According to SOGGA, V2Al (I4/mcm) has a unit cell volume of 168.6 Å³ and a number of atoms in the cell of 12.

At the DFT-r2SCAN level, Ni8Sb11Te5 (R3) shows a unit cell volume (hexagonal axes) of 1506 Å³ and a number of formula units Z of 3.

According to DFT-HSE06, CsBrF4 (cesium tetrafluoridobromate(III)) (I4/mcm) has a unit cell volume (Z = 4) of 558.2 Å³.

According to PET-MAD-S 1.6 (machine-learned potential), LuHfZr2N (P4/mmm) has a unit cell volume of 96.59 Å³, a number of formula units Z of 1 and a volume per atom of 19.32 Å³.

At the DFT-HSE06 level, SrCaNi2C2 (Fmmm) shows a unit cell volume (48 atoms) of 806.8 Å³.

At the DFT-PBE level, V2Si (I4/mcm) shows a unit cell volume of 159.7 Å³ and a number of atoms in the cell of 12.

According to DFT-r2SCAN, AgHg2InTe3Se (Cm) has a unit cell volume (Z = 2) of 531.6 Å³ and a volume per atom of 33.22 Å³.

At the DFT-PBEsol level, Ta3Al2S6 (R32) shows a unit cell volume (hexagonal axes) of 575.0 Å³ and a number of formula units Z of 3.

At the PET-MAD-S 1.6 (machine-learned potential) level, Y2ScInN4 (R-3m) shows a unit cell volume (hexagonal axes) of 318.4 Å³ and a number of formula units Z of 3.

According to SevenNet-0 (machine-learned potential), Ca3ZnPS2Cl (Immm) has a unit cell volume (Z = 2) of 370.4 Å³.

According to WC, Ca2SeF2 (Fmmm) has a unit cell volume of 342.5 Å³ and a number of atoms in the cell of 20.

According to SevenNet-l3i5 (machine-learned potential), CaRuO4 (I41/amd) has a unit cell volume (Z = 4) of 374.1 Å³.